Simulation summary

Cl2LuS2Sc (Pmm2)
functional: rVV10
frequency of the highest optical mode at Γ in the computed cell: 346.9 1/cm

IrO6Y3 (R-3), interstitial H, growth conditions giving the lowest defect formation energy
functional: r2SCAN with HSE06 band edges
energy of defect formation with the Fermi level at the gap centre: 2.09 eV